Q: What does DFT-PBEsol give for Sn5Se5S (Cm, No. 8)?
A: The unit cell volume (22 atoms) is 580.0 Å³.

Q: What does DFT-PBEsol give for SnSiC2 (Pmm2, No. 25)?
A: The unit-cell volume is 57.80 Å³, the number of formula units Z is 1 and the volume per atom is 14.45 Å³.